Computed values

LiBiTi2O6 (P4mm) by MACE-MPA-0+D3(BJ) (machine-learned potential) → unit cell volume 128.0 Å³, number of atoms in the cell 10
W₂Ge (tungsten germanide) (P4/nmm) by rev-vdW-DF2 → volume of the unit cell 93.24 Å³, number of atoms in the cell 6, volume per atom 15.54 Å³
B32 LiCd by PET-OMAD-S (machine-learned potential) → unit cell volume (Z = 8) 287.5 Å³
CsLuCdSe₃ (cesium lutetium cadmium selenide) (Cmcm) by DFT-r2SCAN → unit cell volume (Z = 4) 749.5 Å³
alpha-LiAlO₂ by rev-vdW-DF2 → conventional cell volume (hexagonal axes, 12 atoms) 98.29 Å³, volume per atom 8.191 Å³
Cd₃Hg₂Se₂Te₃ (Cm) by DFT-PBEsol → unit cell volume 639.5 Å³, number of formula units Z 2
LaYCu2Ga6 (Amm2) by DFT-PBEsol → unit cell volume 358.6 Å³, number of formula units Z 2, volume per atom 17.93 Å³
monoclinic NiP₂ by DFT-PBEsol → cell volume V (12 atoms) 170.5 Å³
Ti3SiO8 (Immm) by DFT-r2SCAN → unit cell volume (24 atoms) 234.2 Å³, volume per atom 9.760 Å³
GeO₂ (P2₁) by DFT-PBEsol (remark: doubtful) → conventional cell volume (12 atoms) 195.8 Å³, volume per atom 16.32 Å³
AgSn intermetallic (P6̄m2) by PET-OMat-S (machine-learned potential) → unit cell volume 46.20 Å³, number of atoms in the cell 2
La₃Cu₂ intermetallic (I4/mmm) by DFT-r2SCAN → unit cell volume (10 atoms) 270.5 Å³
Ga₅Al₂P₄Sb₃ (R3m) by DFT-PBEsol → unit cell volume (hexagonal axes, 42 atoms) 998.7 Å³
FrKAgAuTe₂ (P3m1) by BEEF-vdW → cell volume V 224.0 Å³, number of atoms in the cell 6, volume per atom 37.33 Å³
corundum-type Ga₂O₃ by DFT-PBEsol → unit cell volume (hexagonal axes) 290.7 Å³, number of formula units Z 6
Ca₂CrWO₈ (calcium chromium tungsten oxide) (I4̄m2) by DFT-r2SCAN → cell volume V 344.1 Å³, number of atoms in the cell 24
BaSrAuAs (barium strontium gold arsenide) (F4̄3m) by r2SCAN+rVV10 → volume of the unit cell (Z = 4) 465.9 Å³, volume per atom 29.12 Å³
YZrCd₂ intermetallic (P4/mmm) by DFT-HSE06 → volume of the unit cell 95.06 Å³, number of atoms in the cell 4, volume per atom 23.76 Å³
PbPtO₄ (lead platinum oxide) (P2/m) by r2SCAN-L → volume of the unit cell (6 atoms) 75.53 Å³
rock-salt ZnS by DFT-HSE06 → unit cell volume 130.9 Å³, number of atoms in the cell 8
AlCu₃ intermetallic (Pmmm) by EAM (force field) (remark: doubtful: it relaxed to a cell whose proportions differ from the given one's by over 8%) → cell volume V (4 atoms) 52.91 Å³
La₃CuAg intermetallic (Cmcm) by DFT-r2SCAN → unit cell volume 573.8 Å³, number of atoms in the cell 20
Co2AgCu (I-4m2) by DFT-PBEsol → unit cell volume 393.5 Å³, number of atoms in the cell 32
FrRuF₆ (francium ruthenium fluoride) (R3̄m) by MS0 → cell volume (hexagonal axes, Z = 3) 463.4 Å³